Formula & Method & Theoretical lower sheet's gap [eV] & Theoretical upper sheet's gap [eV] \\
\hline
1L-MoS₂/1L-SnS₂ & HSE06 with r2SCAN's spin-orbit shift & 2.457 & 2.074 \\
1L-PtS₂/1L-MoSi₂N₄ & HSE06 with r2SCAN's spin-orbit shift & 2.396 & 2.621 \\